First-principles data

MgYSiGe2 (P3m1) was studied in PBEsol, where its unit cell volume (5 atoms) equals 104.8 Å³. InSc3YN5 (#107) was studied in r2SCAN, where its unit cell volume equals 247.4 Å³ and its number of atoms in the cell equals 20. Within Tersoff (force field), α-quartz SiO2 (P3221) is found to have a volume of the conventional unit cell (9 atoms) of 123.6 Å³. Within LDA, Al4CoIr (#123) is found to have a unit cell volume of 92.50 Å³ and a number of formula units Z of 1. Hf2ScN3 (#194) was studied in r2SCAN, where its cell volume V equals 140.0 Å³ and its number of atoms in the cell equals 12. Within r2SCAN, CuPtCr2 (#123) is found to have a unit cell volume of 54.88 Å³, a number of atoms in the cell of 4 and a volume per atom of 13.72 Å³. Within rSCAN, CuSi (#221) is found to have a unit cell volume (2 atoms) of 26.62 Å³. Within r2SCAN, GaAl5P5As (P3m1) is found to have a volume of the conventional unit cell of 250.0 Å³, a number of formula units Z of 1 and a volume per atom of 20.83 Å³.